Computed values

formula; symmetry; case; method; remark; result; experimental value
Ag8SrTe6; R-3; -; r²SCAN+rVV10; -; N(EF) 0.59 per eV per atom; -
In4Ba5Te4S7; Imm2; -; r²SCAN+rVV10; -; "m*_DOS (electrons) 0.27 mₑ; NC (300 K) 3.5e+18 cm⁻³; gap to the next-higher conduction band 0.15 eV; effective hole mass 0.97 mₑ; density of states effective mass of holes 1.5 mₑ; hole effective density of states (Nv) at 300 K 4.7e+19 cm⁻³"; -
Ba3MgNb2O9; P-3m1; interstitial H; HSE06 hybrid DFT; further charges may be stable; "(+1/0) level relative to the valence band maximum 3.92 eV; donor ionization energy (+1/0) 0.36 eV"; -
hexagonal GaN; -; O_N-Sc_Ga pair; r2SCAN meta-GGA; -; "E(d = 3.23 Å) − E(nearest pair) for q = +1 (lowest found) 0.38 eV; E(d = 3.73 Å) − E(nearest pair) for q = +1 (lowest found) 0.36 eV; E(d = 3.74 Å) − E(nearest pair) for q = +1 (lowest found) 0.35 eV; E(d = 4.54 Å) − E(nearest pair) for q = +1 (lowest found) 0.35 eV"; -
Pd3Ca3Ge; Cmcm; -; r2SCAN meta-GGA; -; "reflectivity for light of wavelength 450 nm 46 %; reflectivity for light of wavelength 550 nm 48 %; reflectivity for light of wavelength 633 nm 58 %; reflectivity for light of wavelength 650 nm 60 %"; -
Y3C2; R-3m; +0.8% biaxial strain in the (11-20) plane; SevenNet-0 (machine-learned potential); -; atomic volume 21.1 Å³ per atom; -
HfMnLi4O6; C2; -; HSE06 hybrid DFT; -; maximum absolute site-projected moment within Mn spheres 2.66 μ_B; -
α-Bi2O3; P21/c; F on O's site, site 4e at 0.28 0.2 0.21; DD-RSH-CAM; -; "(+1/-1) level relative to the valence band maximum 3.29 eV; (+1/-1) level's depth below the conduction band minimum 0.60 eV"; -
Rh4Ca3P4; Immm; -; r2SCAN meta-GGA; -; "unscreened intraband plasma energy 2.90 eV; lowest principal unscreened plasma frequency 2.39 eV; energy of the lowest-lying plasmon 17.91 eV; localised surface plasmon Q factor (−ε1/ε2) for 633 nm light 0.13; solar absorptance at zero transmittance 47 %; visible light transmittance of a 10 nm film 34 %"; -
YRu2Zn2C; P4/mmm; -; r2SCAN meta-GGA; -; mean imaginary part of the interband dielectric function from 800 to 2500 nm 27; -
Fe2Lu; P63/mmc; -; r2SCAN meta-GGA; -; net magnetization 1.28 Bohr magnetons per atom; Fe2Lu (C15, Fd-3m): saturation moment per atom 0.99 μB
MnAl6Ge2; P-62m; on the lattice of MnAl6Si2; DFT-LDA; -; N(E) within ~0.2 eV of EF 0.344 states/eV per atom; -
Ta5Ge3; I4/mcm; 300 K; r2SCAN meta-GGA; "metallic, and in good metals electrons carry most of the heat; the lattice part leaves out scattering by electrons, so may be too high"; "electronic contribution to the thermal conductivity at 300 K (Wiedemann–Franz law) 22 W/(m·K); phonon thermal conductivity along the a axis 7.4 W/(m·K); κL along b 7.4 W/(m·K); κ_lat (c axis) 6.6 W/(m·K)"; -
CsRbLa2O4; P-6m2; -1.5% biaxial strain in the (0001) plane; DFT (PBEsol); without LO-TO splitting; top zone-centre optical mode 439 1/cm; -
cubic Pt (111)/orthorhombic Sr3SiO (100); -; -; r²SCAN+rVV10; this method failed a lab check: work of separation; work of separation W_sep 2.52 J m-2; -
Pd3Sr2Ge; R-3m; -; r2SCAN meta-GGA; -; "absolute value of eQV_zz/h at the palladium nucleus 124 MHz; Pd NQR frequency ν_NQR (highest line) 36.9 MHz; electric field gradient Vzz at Ge 3.72 ×10²¹ V/m²; EFG asymmetry parameter η at the Ge site 0.00; absolute value of eQV_zz/h at the germanium nucleus 17.6 MHz; Ge NQR frequency ν_NQR (highest line) 2.93 MHz"; -